DFT results

r²SCAN+rVV10 predicts that ZrTiS₆ (No. 6) (temp. 600 K) has a median mean free path (MFP) of heat-conducting phonons of 16 nm, a median group velocity of heat-carrying phonons of 2.9 km s⁻¹ and a median lifetime of the phonons responsible for heat conduction of 4.9 ps.

r²SCAN+U gives Ba₂FeUO₆ (No. 225) (temp. 300 K) a median mean free path (MFP) of heat-conducting phonons of 8.0 nm, a median group velocity of heat-carrying phonons of 2.9 km s⁻¹ and a median lifetime of the phonons responsible for heat conduction of 5.0 ps.

r²SCAN predicts that orthorhombic CuTa₂O₆ (No. 47) (temp. 600 K) has a median mean free path (MFP) of heat-conducting phonons of 12 nm, a median group velocity of heat-carrying phonons of 3.3 km s⁻¹ and a median lifetime of the phonons responsible for heat conduction of 3.5 ps.

r²SCAN gives MnScGaS4 (Pnma) (at 600 K) a median mean free path (MFP) of heat-conducting phonons of 21 nm, a median group velocity of heat-carrying phonons of 2.8 km s⁻¹ and a median lifetime of the phonons responsible for heat conduction of 6.9 ps.

r²SCAN+rVV10 predicts that Ba2SeS (R-3m) (at 600 K) has a median mean free path (MFP) of heat-conducting phonons of 16 nm, a median group velocity of heat-carrying phonons of 1.9 km s⁻¹ and a median lifetime of the phonons responsible for heat conduction of 8.2 ps.

r²SCAN+U predicts that BiCr₃(BO₃)₄ (No. 155) (temp. 600 K) has a median mean free path (MFP) of heat-conducting phonons of 9.4 nm, a median group velocity of heat-carrying phonons of 2.7 km s⁻¹ and a median lifetime of the phonons responsible for heat conduction of 3.7 ps.

r²SCAN+U predicts that NiCrO₄ (No. 63) (temp. 600 K) has a median mean free path (MFP) of heat-conducting phonons of 17 nm, a median group velocity of heat-carrying phonons of 3.3 km s⁻¹ and a median lifetime of the phonons responsible for heat conduction of 5.1 ps.

r²SCAN gives CaRu₂O₆ (No. 162) (temp. 300 K) a median mean free path (MFP) of heat-conducting phonons of 23 nm, a median group velocity of heat-carrying phonons of 2.8 km s⁻¹ and a median lifetime of the phonons responsible for heat conduction of 8.4 ps.

r²SCAN+rVV10 gives inverse perovskite Sr₃GeO (No. 62) (temp. 600 K) a median mean free path (MFP) of heat-conducting phonons of 2.9 nm, a median group velocity of heat-carrying phonons of 2.0 km s⁻¹ and a median lifetime of the phonons responsible for heat conduction of 1.8 ps.

r²SCAN+U predicts that MnNb₄O₁₂ (No. 1) (temp. 600 K) has a median mean free path (MFP) of heat-conducting phonons of 14 nm, a median group velocity of heat-carrying phonons of 3.1 km s⁻¹ and a median lifetime of the phonons responsible for heat conduction of 3.8 ps.

r²SCAN gives HfTiSnO₆ (No. 102) (temp. 300 K) a median mean free path (MFP) of heat-conducting phonons of 40 nm, a median group velocity of heat-carrying phonons of 3.4 km s⁻¹ and a median lifetime of the phonons responsible for heat conduction of 9.4 ps.

r²SCAN+rVV10 predicts that B2 CsI (temp. 300 K) has a median mean free path (MFP) of heat-conducting phonons of 7.0 nm, a median group velocity of heat-carrying phonons of 1.2 km s⁻¹ and a median lifetime of the phonons responsible for heat conduction of 5.4 ps.

r²SCAN+U predicts that Mn₃TeO₆ (No. 148) (temp. 600 K) has a median mean free path (MFP) of heat-conducting phonons of 14 nm, a median group velocity of heat-carrying phonons of 3.0 km s⁻¹ and a median lifetime of the phonons responsible for heat conduction of 3.6 ps.

r²SCAN gives Mg₃SbN (No. 221) (temp. 600 K) a median mean free path (MFP) of heat-conducting phonons of 8.7 nm, a median group velocity of heat-carrying phonons of 3.3 km s⁻¹ and a median lifetime of the phonons responsible for heat conduction of 3.1 ps.

r²SCAN+U+rVV10 gives NiO2 (R-3m) (at 300 K) a median mean free path (MFP) of heat-conducting phonons of 200 nm, a median group velocity of heat-carrying phonons of 5.4 km s⁻¹ and a median lifetime of the phonons responsible for heat conduction of 28 ps.

r²SCAN gives LaPO₄ (No. 14) (temp. 300 K) a median mean free path (MFP) of heat-conducting phonons of 20 nm, a median group velocity of heat-carrying phonons of 2.7 km s⁻¹ and a median lifetime of the phonons responsible for heat conduction of 6.3 ps.

r²SCAN predicts that ZnAl2SiO6 (C2/c) (at 300 K) has a median mean free path (MFP) of heat-conducting phonons of 19 nm, a median group velocity of heat-carrying phonons of 3.0 km s⁻¹ and a median lifetime of the phonons responsible for heat conduction of 6.3 ps.

r²SCAN+U gives Cu₂NiO₄ (No. 15) (temp. 600 K) a median mean free path (MFP) of heat-conducting phonons of 18 nm, a median group velocity of heat-carrying phonons of 3.6 km s⁻¹ and a median lifetime of the phonons responsible for heat conduction of 4.1 ps.

r²SCAN predicts that cubic spinel Zn₂GeO₄ (No. 227) (temp. 300 K) has a median mean free path (MFP) of heat-conducting phonons of 70 nm, a median group velocity of heat-carrying phonons of 3.7 km s⁻¹ and a median lifetime of the phonons responsible for heat conduction of 14 ps.

r²SCAN predicts that MgGa₂SnN₄ (No. 121) (temp. 300 K) has a median mean free path (MFP) of heat-conducting phonons of 320 nm, a median group velocity of heat-carrying phonons of 4.1 km s⁻¹ and a median lifetime of the phonons responsible for heat conduction of 70 ps.

r²SCAN+rVV10 predicts that K₄CuAgAs₂ (No. 12) (temp. 300 K) has a median mean free path (MFP) of heat-conducting phonons of 13 nm, a median group velocity of heat-carrying phonons of 2.0 km s⁻¹ and a median lifetime of the phonons responsible for heat conduction of 6.2 ps.

r²SCAN+rVV10 predicts that K₅CuSb₂ (No. 166) (temp. 300 K) has a median mean free path (MFP) of heat-conducting phonons of 4.7 nm, a median group velocity of heat-carrying phonons of 1.8 km s⁻¹ and a median lifetime of the phonons responsible for heat conduction of 2.4 ps.

r²SCAN predicts that ZnScAlO₄ (No. 74) (temp. 300 K) has a median mean free path (MFP) of heat-conducting phonons of 86 nm, a median group velocity of heat-carrying phonons of 4.2 km s⁻¹ and a median lifetime of the phonons responsible for heat conduction of 18 ps.

r²SCAN+rVV10 gives AlGeTe (No. 166) (temp. 300 K) a median mean free path (MFP) of heat-conducting phonons of 98 nm, a median group velocity of heat-carrying phonons of 2.0 km s⁻¹ and a median lifetime of the phonons responsible for heat conduction of 50 ps.

r²SCAN gives IrTaO₄ (No. 109) (temp. 600 K) a median mean free path (MFP) of heat-conducting phonons of 36 nm, a median group velocity of heat-carrying phonons of 2.8 km s⁻¹ and a median lifetime of the phonons responsible for heat conduction of 8.4 ps.

r²SCAN predicts that LaCdSbO (P4/nmm) (at 300 K) has a median mean free path (MFP) of heat-conducting phonons of 23 nm, a median group velocity of heat-carrying phonons of 1.9 km s⁻¹ and a median lifetime of the phonons responsible for heat conduction of 12 ps.

r²SCAN predicts that Al₂SnO₄ (No. 40) (temp. 600 K) has a median mean free path (MFP) of heat-conducting phonons of 9.2 nm, a median group velocity of heat-carrying phonons of 2.7 km s⁻¹ and a median lifetime of the phonons responsible for heat conduction of 3.6 ps.

r²SCAN predicts that Y₂ScAlO₆ (No. 14) (temp. 600 K) has a median mean free path (MFP) of heat-conducting phonons of 22 nm, a median group velocity of heat-carrying phonons of 4.0 km s⁻¹ and a median lifetime of the phonons responsible for heat conduction of 4.2 ps.

r²SCAN gives ZnAuF₅ (No. 2) (temp. 300 K) a median mean free path (MFP) of heat-conducting phonons of 9.2 nm, a median group velocity of heat-carrying phonons of 2.1 km s⁻¹ and a median lifetime of the phonons responsible for heat conduction of 4.8 ps.

r²SCAN+U gives Y₂Ni₂O₇ (No. 227) (temp. 600 K) a median mean free path (MFP) of heat-conducting phonons of 35 nm, a median group velocity of heat-carrying phonons of 4.1 km s⁻¹ and a median lifetime of the phonons responsible for heat conduction of 5.7 ps.

r²SCAN+rVV10 predicts that KDyS₂ (No. 166) (temp. 600 K) has a median mean free path (MFP) of heat-conducting phonons of 12 nm, a median group velocity of heat-carrying phonons of 2.3 km s⁻¹ and a median lifetime of the phonons responsible for heat conduction of 5.3 ps.

r²SCAN predicts that tetragonal zircon BiVO4 (I41/amd) (at 300 K) has a median mean free path (MFP) of heat-conducting phonons of 3.8 nm, a median group velocity of heat-carrying phonons of 2.2 km s⁻¹ and a median lifetime of the phonons responsible for heat conduction of 1.5 ps.